First-principles data

[DFT (r2SCAN)] Li2SnF6 [P-31m, trigonal] (remark: without LO-TO splitting): maximum zone-center phonon frequency (no LO-TO splitting) = 572 cm^-1
[hybrid DFT (HSE06)] LaCuS2 [P2_1/c, monoclinic], chlorine replacing sulfur, 4e Wyckoff site, (x, y, z) = (0.42, 0.12, 0.72): donor level (1+/0) above Ev = 2.17 eV, donor level (1+/0) below Ec = 0.02 eV
[DFT (r2SCAN)] Ir2ZnIn [Fm-3m, cubic]: DOS(EF) (with SOC) = 0.27 per eV per atom
[DFT (r2SCAN)] SrMnTa2N4 [Cmcm]: average atomic basin volume of strontium from Bader analysis = 14.6 Å³, average atomic basin volume of manganese from Bader analysis = 8.9 Å³, average atomic basin volume of tantalum from Bader analysis = 11.2 Å³, average atomic basin volume of nitrogen from Bader analysis = 12.3 Å³
[r²SCAN+D3(BJ)] In5NP3As [Imm2, orthorhombic], -2% [100] uniaxial strain: volume = 23 Å^3/atom
[DFT (PBEsol)] ordered Ga0.75Al0.25P0.25As0.75 [R3m, rhombohedral] (remark: without LO-TO splitting): maximum zone-center phonon frequency (no LO-TO splitting) = 376 cm^-1
[DFT (r2SCAN)] CaYSi2 [Pmma, orthorhombic]: mean E_vac for a set of vacancies = 1.72 eV
[DFT (r2SCAN)] Li2MgAl [F-43m, cubic]: volume = 18 Å^3/atom